When CoCu3 [P63/mmc] is calculated with PET-OMat-S (machine-learned potential), the conventional cell volume (Z = 2) is 92.97 Å³.
We ran PBE+D3(BJ) on hexagonal TaSTe [P-6m2] and found that its cell volume is 129.1 Å³ and its number of formula units Z is 2.
When rhombohedral PbAl2SnO6 [R32] is calculated with DFT (PBEsol), the unit cell volume (hexagonal axes) is 320.2 Å³ and the number of formula units Z is 3.
When AuZn5 [Cmmm] is calculated with MACE-MPA-0 (machine-learned potential), the cell volume is 182.4 Å³ and the number of atoms in the cell is 12.